First-principles data

- Ir2S3 (Pbcn): optB88-vdW unit cell volume 323.8 Å³, number of atoms in the cell 20, volume per atom 16.19 Å³
- Zr2NbB6 (R-3m): DFT-PBEsol unit cell volume (hexagonal axes) 261.8 Å³, number of formula units Z 3
- CoNi2TeO6 (R3): MACE-MPA-0 (machine-learned potential) unit cell volume (hexagonal axes) 328.5 Å³, number of atoms in the cell 30
- Al8AsP3Sb4 (R-3m): PET-MAD-S 1.6 (machine-learned potential) unit cell volume (hexagonal axes, 48 atoms) 956.5 Å³, volume per atom 19.93 Å³
- CaMgRh (P-62m): DFT-r2SCAN unit cell volume (Z = 3) 188.1 Å³
- Pd14AgSb (P4/mmm): DFT-r2SCAN unit cell volume (16 atoms) 245.1 Å³
- Zr3Ti3Ga2P (P-62m): PET-OMat-S (machine-learned potential) unit cell volume 161.5 Å³, number of atoms in the cell 9
- Pb3SSe2 (P-3m1): DFT (LDA) unit cell volume (Z = 1) 144.0 Å³, volume per atom 24.00 Å³
- CePO4 (I4_1/a): r²SCAN+U unit cell volume (24 atoms) 290.9 Å³
- PdNpI6 (C2/m): r²SCAN+rVV10 unit cell volume 625.6 Å³, number of formula units Z 2
- CdMnSe2 (Cm): DFT-PBEsol unit cell volume 206.6 Å³, number of formula units Z 2, volume per atom 25.82 Å³
- δ-Y2S3 (P21/m): DFT-PBEsol unit cell volume 691.5 Å³, number of atoms in the cell 30
- MoP2 (Cmc21): PET-OMAD-S (machine-learned potential) unit cell volume (12 atoms) 172.2 Å³
- Cs2SnI6 (Fm-3m): DFT-PBE unit cell volume 1741 Å³, number of formula units Z 4, volume per atom 48.35 Å³
- AgCu (P3m1): EAM (force field) unit cell volume 59.58 Å³, number of atoms in the cell 4
- CaIrRhO6 (P312): DFT-HSE06 (remark: doubtful) unit cell volume (9 atoms) 115.2 Å³
- Ag8Si (C2/m): PET-OMat-S (machine-learned potential) unit cell volume 314.2 Å³, number of atoms in the cell 18
- CdGeTeO6 (P312): MACE-MPA-0 (machine-learned potential) unit cell volume 112.6 Å³, number of formula units Z 1
- SrEu3Mg4 (P4/mmm): DFT-PBEsol unit cell volume 254.3 Å³, number of formula units Z 1
- ScCu4P2 (P42/mnm): PET-OMat-S (machine-learned potential) unit cell volume (Z = 2) 188.2 Å³
- Sc2ZnS (Cmcm): DFT-r2SCAN unit cell volume 296.3 Å³, number of formula units Z 4
- Sc2Te3 (R-3): r²SCAN+rVV10 unit cell volume (hexagonal axes, 30 atoms) 898.8 Å³
- Au: LAK unit cell volume 76.96 Å³, number of atoms in the cell 4, volume per atom 19.24 Å³
- BeZrN2 (Cm): DFT-r2SCAN unit cell volume 87.76 Å³, number of atoms in the cell 8